Computed values

Formula & Space group & Functional & Result & experiment \\
\hline
chalcopyrite cadmium silicon arsenide & I-42d & DFT-HSE06 & calculated band gap 1.51 eV & band gap = 1.6 eV \\
4H-barium manganite & P6_3/mmc & r2SCAN+U & one-dimensional r.m.s. amplitude of vibration of barium atoms at 298 K 0.078 Å; one-dimensional r.m.s. amplitude of vibration of manganese atoms at 298 K 0.055 Å; one-dimensional r.m.s. amplitude of vibration of oxygen atoms at 298 K 0.075 Å & - \\